DFT results

compound & space group & system & method & remark & result \\
\hline
SrCa2Se3 & P-3m1 & interstitial Ca & r2SCAN+rVV10 with HSE06 band edges & - & (1+/2+) double donor level above the valence band 2.78 eV; (1+/2+) double donor level below the conduction band 0.19 eV; (0/1+) donor level above the valence band 2.92 eV; (0/1+) donor level below the conduction band 0.05 eV \\
orthorhombic AlCsSe3Sr & Cmcm, No. 63 & - & r2SCAN+rVV10 shifted to the HSE06 gap & - & n (E ∥ a, λ = 589 nm) 2.18; nb(589 nm) 2.13; nc(589 nm) 2.18 \\
Zr2N2Se & P63/mmc & Se vacancy & HSE06 & further charges may be stable & (1+/2+) double donor level above the valence band 1.11 eV; (1+/2+) double donor level below the conduction band 0.04 eV; (0/1+) donor level above the valence band 1.14 eV; (0/1+) donor level below the conduction band 0.01 eV \\
orthorhombic Ga2GeMgN4 & Pmn21, No. 31 & temperature: 300, grain: 20 & r2SCAN & - & κL,c(300 K) from DFT (r2SCAN) + phonon BTE 97.84 W/(m·K) \\
Ag2CuPtO4 & P2/m & at 300 K & r2SCAN & - & median speed of the phonons responsible for heat conduction along the hardest heat-flow direction 1.3 km/s; median phonon lifetime (heat-carrying modes, minimum-κ direction) 2.4 ps \\
Sr2Pd5Sn4 & Fmmm & - & r2SCAN & - & plasma frequency 3.39 eV; r.m.s. Fermi speed 4.14 ×10⁵ m/s; ρλ 19.4 ×10⁻¹⁶ Ω m²; smallest principal plasma frequency 2.88 eV; max. plasma freq. 3.96 eV; ρλ along the most favorable axis 15.5 ×10⁻¹⁶ Ω m² \\
rhombohedral FrIO6Sr2 & R3, No. 146 & - & r2SCAN & - & mh (∥ ab) 11 m0; m*h,∥c 39 m0 \\
rhombohedral CsNdTe2 & R-3m, No. 166 & - & r2SCAN+rVV10 & - & one-dimensional r.m.s. amplitude of vibration of cesium atoms at 298 K 0.148 Å; one-dimensional r.m.s. amplitude of vibration of neodymium atoms at 298 K 0.110 Å; one-dimensional r.m.s. amplitude of vibration of tellurium atoms at 298 K 0.112 Å \\
rhombohedral Ga4PtRu3 & R-3m, No. 166 & (10-10) face, film thickness 6.1 Å & HSE06 & - & DOS near EF (about ±0.2 eV) 0.431 states/eV per atom \\
orthorhombic HLiS & Ama2, No. 40 & - & LDA & - & lowest optical-branch frequency at the BZ center (negative for an imaginary mode) 67.77 cm⁻¹; direction-averaged optical dielectric constant 3.458; long-wavelength index of refraction (isotropic average) 1.860 \\
tetragonal AgOSeY & P4/nmm, No. 129 & - & PBEsol & - & lowest optical-branch frequency at the BZ center (negative for an imaginary mode) 32.60 cm⁻¹ \\
In4Te3 & Pnnm & - & r2SCAN with spin–orbit coupling & The undoped crystal's own electrons and holes change the coefficient by 10 μV/K or more up to 10¹⁸ per cm³ at 600 K and up to 10¹⁹ at 900 K, and the second set's often at heavier doping and lower temperature too. Those values, of which some even have their sign reversed, hang on the gap, and on giving electrons and holes the same relaxation time. r2SCAN usually makes a gap too narrow. HSE06 gives these bands a gap of 0.44 eV & undoped electrical conductivity over relaxation time along the c axis at 300 K 0.0020 ×10¹⁸ per Ω m s; undoped electrical conductivity over relaxation time along the c axis at 600 K 0.11 ×10¹⁸ per Ω m s; undoped electrical conductivity over relaxation time along the c axis at 900 K 0.61 ×10¹⁸ per Ω m s \\